Computed values

Ba2InGa4Ge3 in P-4m2 / r²SCAN / bulk modulus 52 GPa
As₂Rh₃Sr₂ in C2/m, no. 12 / r²SCAN / bulk modulus 79 GPa
Bi₂Ti₈V in C2/m, no. 12 / r²SCAN / bulk modulus 95 GPa
K₂SiTe₄Zn in I4̄2m, no. 121 / r²SCAN / bulk modulus 21 GPa
NiSbSe₄ in P2/m, no. 10 / r2SCAN+rVV10 / bulk modulus 40 GPa
Al₇Ni₃ in Im3̄m, no. 229 / r²SCAN / bulk modulus 126 GPa
CrMn₅O₆ in P4₂/mmc, no. 131 / r2SCAN+U / bulk modulus 121 GPa
AsBiRh₂Ti₂ in P4̄m2, no. 115 / optB86b-vdW / bulk modulus 146 GPa
trirutile MgO₆Sb₂ / r2SCAN+rVV10 / bulk modulus 192 GPa
2H-Au / PET-OMAD-S (machine-learned potential) / bulk modulus 161 GPa; vs expt.: Au (Fm-3m): bulk modulus 166 GPa (approximate)
Au₂LaZn₃ in P6/mmm, no. 191 / r²SCAN / bulk modulus 100 GPa
RbRhTe₂ in R3̄m, no. 166 / SevenNet-0 (machine-learned potential) / bulk modulus 40 GPa